DFT results

- InNi4 (space group Immm), using the PtNi4 cell parameters: PBEsol+DMFT electronic heat capacity coefficient 28.950 mJ/(mol K²)